First-principles data

TlNdS2 [#166], neodymium-site vacancy (V_Nd) by r²SCAN+rVV10 with HSE06 band edges (remark: further charges may be stable; 4f levels left out) => ε(+/2−) − Ev 0.04 eV, Ec − ε(+/2−) 2.12 eV, ε(2−/3−) − Ev 0.09 eV, Ec − ε(2−/3−) 2.07 eV
Li4CaB10O16(OH)4 [Pnc2], O vacancy, site 4c at 0.39 0.09 0.06 by DD-RSH-CAM (remark: further charges may be stable) => ε(2+/0) − Ev 5.16 eV, Ec − ε(2+/0) 4.46 eV
Li4O(O2) [#62] by r²SCAN => volume per atom 9 Å³ per atom
3R-NbS2, (0001)-oriented surface, outermost layer S, subsurface Nb, from the bulk band edges by HSE06 => surface ionization potential (IP) 6.4 eV
ScInAl2N4 [P2/m] by PBEsol => static k value 32
β-Cs2I4O11, sulfur on the oxygen site (S_O), Wyckoff position 4e at (0.4, 0.03, 0.61), chemical potentials fixed by the host's decomposition products by r²SCAN with HSE06 band edges (remark: further charges may be stable) => ΔEf(q = +4) with the Fermi energy at the VBM 2.87 eV, ΔEf(q = +3) with the Fermi energy at the VBM 4.09 eV, ΔEf(q = +2) with the Fermi energy at the VBM 5.24 eV, ΔEf(q = +1) with the Fermi energy at the VBM 7.04 eV, ΔEf(q = 0) with the Fermi energy at the VBM 8.04 eV
BaNi4Sb12 [Im-3] by r²SCAN => electric field gradient asymmetry η at the antimony nucleus 0.48, unsigned quadrupole coupling constant (QCC) of Sb 116 MHz, highest ν_NQR(Sb) 33.3 MHz
O-terminated diamond(111)/NbSi2 interface by r²SCAN with HSE06 band edges (remark: this method failed its lab check) => n-type SBH 2.81 eV, p-type SBH 2.48 eV